Simulation summary

With PBEsol, we obtain for ZnRbNaS2 in P3m1 a volume of the unit cell of 128.0 Å³ and a number of formula units Z of 1. With GFN1-xTB (tight binding), we obtain for AgIr8 in I4/mmm a volume of the unit cell (18 atoms) of 284.7 Å³. Calculations on CO2 (carbon dioxide) in P6_222 with PBEsol yield a volume of the unit cell (9 atoms) of 72.60 Å³. With PBEsol, we obtain for VTaO5 in Cmcm a volume of the unit cell of 446.7 Å³, a number of atoms in the cell of 28 and a volume per atom of 15.95 Å³. Calculations on Mn2Fe in Cm with r²SCAN yield a volume of the unit cell (12 atoms) of 155.5 Å³ and a volume per atom of 12.96 Å³. With r²SCAN, we obtain for VNi4Be in P4/nmm a volume of the unit cell (12 atoms) of 121.8 Å³. With PET-OMat-S (machine-learned potential), we obtain for L12 ScAl3 in Pm-3m a volume of the unit cell (Z = 1) of 69.17 Å³. Calculations on AlAgTi in P3m1 with MACE-MPA-0 (machine-learned potential) yield a volume of the unit cell (3 atoms) of 51.22 Å³. With PET-OMat-S (machine-learned potential), we obtain for GaIn2Sb3 in I-4m2 a volume of the unit cell (12 atoms) of 411.8 Å³ and a volume per atom of 34.31 Å³. Calculations on Pt8Fe3 in C2/m with r²SCAN yield a volume of the unit cell (Z = 2) of 322.3 Å³. With optPBE-vdW, we obtain for Al2Cu2SO3 in Cm a volume of the unit cell (Z = 2) of 187.9 Å³ and a volume per atom of 11.74 Å³. With EAM (force field), we obtain for CuAg in C2/m a volume of the unit cell (Z = 4) of 118.6 Å³. With r²SCAN, we obtain for BiAgSr in F-43m a volume of the unit cell of 366.7 Å³ and a number of atoms in the cell of 12. With LDA, we obtain for MgSrSi in P4_2/mmc a volume of the unit cell (Z = 2) of 169.9 Å³ and a volume per atom of 28.32 Å³. With PBEsol, we obtain for CoMn5 in Cmmm (remark: doubtful: the run may have ended in a false, metastable or unconverged electronic or spin state) a volume of the unit cell (Z = 2) of 122.8 Å³. Calculations on chalcopyrite magnesium silicon arsenide with r²SCAN+rVV10 yield a volume of the unit cell of 371.0 Å³ and a number of atoms in the cell of 16.